Computed values

Q: What does SevenNet-l3i5 (machine-learned potential) give for the copper silver oxide Cu₃AgO₄ (Pmmm)?
A: The conventional cell volume (Z = 1) is 95.99 Å³ and the volume per atom is 12.00 Å³.

Task: estimate the SevenNet-0 (machine-learned potential) result for intermetallic VAl (P2₁/m).
Answer: conventional cell volume 57.28 Å³, number of formula units Z 2 and volume per atom 14.32 Å³

Q: What does PBEsol+D3 give for caustic soda (Pbcm)?
A: The unit cell volume (12 atoms) is 108.6 Å³.

Task: estimate the r²SCAN+rVV10 result for lead chloroplatinate (R3̄).
Answer: volume of the unit cell (hexagonal axes) 603.6 Å³ and number of formula units Z 3

Task: estimate the GGA-PBEsol result for intermetallic Ti₆ZnBi₂ (P6̄2m).
Answer: cell volume V 164.8 Å³, number of atoms in the cell 9 and volume per atom 18.31 Å³

Task: estimate the r²SCAN result for Ni3Ir (Imm2).
Answer: unit-cell volume 93.20 Å³ and number of formula units Z 2

Q: What does r²SCAN+D3(BJ)-ATM give for zinc titanium nitride (P3m1)?
A: The volume of the conventional unit cell is 42.01 Å³, the number of atoms in the cell is 4 and the volume per atom is 10.50 Å³.

Q: What does OFR2 give for intermetallic Hf₄Pd (I4/mmm)?
A: The unit-cell volume is 200.8 Å³, the number of formula units Z is 2 and the volume per atom is 20.08 Å³.

Q: What does GGA-PBEsol give for the barium mercury oxide Ba₂HgO₃ (C2/c)?
A: The volume of the conventional unit cell (Z = 8) is 910.1 Å³.

Q: What does AM05 give for the hafnium titanium silicide Hf₂TiSi₆ (C222)?
A: The conventional cell volume (18 atoms) is 271.2 Å³.

Task: estimate the LDA result for the scandium indium aluminum oxide ScInAl₂O₆ (R3).
Answer: cell volume (hexagonal axes, 30 atoms) 301.7 Å³

Q: What does HSE give for the palladium platinum silicide PdPtSi₂ (Pmn2₁)?
A: The volume of the unit cell is 118.2 Å³ and the number of atoms in the cell is 8.

Task: estimate the r²SCAN result for Eu1 Hf1 Na1 Nb1 O6 (F4̄3m).
Answer: unit cell volume 525.6 Å³ and number of atoms in the cell 40

Q: What does SevenNet-l3i5 (machine-learned potential) give for F2 O3 Sn1 Sr2 (P4/nmm)?
A: The cell volume V (Z = 2) is 253.8 Å³.

Task: estimate the GGA-PBE result for the tungsten manganese boride W₂MnB₆ (Cmcm).
Answer: unit cell volume 326.9 Å³ and number of atoms in the cell 36

Task: estimate the GGA-PBEsol result for intermetallic TaAg₃Al₂ (P6₃/mmc).
Answer: unit cell volume 197.3 Å³ and number of formula units Z 2

Task: estimate the GGA-PBEsol result for AgHfNbC (P2/m).
Answer: conventional cell volume 124.0 Å³, number of atoms in the cell 8 and volume per atom 15.49 Å³

Task: estimate the MACE-MPA-0 (machine-learned potential) result for Pd3Se2 (R32).
Answer: unit cell volume (hexagonal axes) 291.6 Å³, number of formula units Z 3 and volume per atom 19.44 Å³

Q: What does r²SCAN give for SrNiZn (C2/m)?
A: The volume of the unit cell is 258.0 Å³ and the number of formula units Z is 4.

Task: estimate the GGA-PBEsol result for As4 Ge1 Si1 Zn2 (P1).
Answer: cell volume V 352.8 Å³, number of formula units Z 2 and volume per atom 22.05 Å³

Q: What does r²SCAN give for the indium scandium oxide InScO₃ (R3̄c)?
A: The unit cell volume (hexagonal axes) is 369.6 Å³ and the number of atoms in the cell is 30.

Task: estimate the TM result for the indium gallium aluminum phosphide InGaAl₃P₅ (Imm2).
Answer: conventional cell volume 422.8 Å³, number of atoms in the cell 20 and volume per atom 21.14 Å³

Q: What does PET-OMat-S (machine-learned potential) give for the cesium lithium iodide CsLiI₂ (Immm)?
A: The conventional cell volume (16 atoms) is 708.5 Å³ and the volume per atom is 44.28 Å³.

Task: estimate the PBE0 result for kyawthuite (bismuth antimonate).
Answer: cell volume V (24 atoms) 317.3 Å³ and volume per atom 13.22 Å³

Task: estimate the r²SCAN result for A15 triniobium germanide.
Answer: conventional cell volume 136.4 Å³ and number of formula units Z 2

Task: estimate the SCAN result for aluminium monoxycarbide (Pmc2₁).
Answer: unit cell volume 88.08 Å³ and number of atoms in the cell 8

Task: estimate the GGA-PBE result for BST 50/50 (P4mm).
Answer: volume of the unit cell (10 atoms) 127.8 Å³

Task: estimate the rigid-ion Morse (force field) result for MgZnO2 (P-4m2).
Answer: unit cell volume 47.53 Å³ and number of formula units Z 1

Task: estimate the r²SCAN result for Mg5In4Al (P4/mmm).
Answer: volume of the unit cell 219.5 Å³, number of atoms in the cell 10 and volume per atom 21.95 Å³

Q: What does r²SCAN give for F1 N1 Sc2 (P6₃/mmc)?
A: The cell volume V (Z = 2) is 99.92 Å³.

Task: estimate the r²SCAN result for magnesium zirconium trioxide (Pnma).
Answer: unit cell volume (Z = 4) 229.2 Å³ and volume per atom 11.46 Å³

Q: What does BLYP give for LaNiO2 (P4/mmm)?
A: The volume of the conventional unit cell is 55.56 Å³ and the number of formula units Z is 1.